Formula	Symmetry	System	Theory	Result
BiTe₂Br₄ (011̄)	P1̄	top layer 2 Br, then TeBr₂, from the bulk band edges	r2SCAN+rVV10	E_vac − E_VBM 6.82 eV
GaRhLi₂	F4̄3m	-	r2SCAN	mean Bader charge on lithium atoms 0.84 e; mean Bader charge on rhodium atoms -1.45 e; mean Bader charge on gallium atoms -0.23 e